First-principles data

Formula  Space group  Method  Cell volume V (Z = 4) [Å³]
diantimony trioxide  P2₁/c, No. 14  r2SCAN  365.2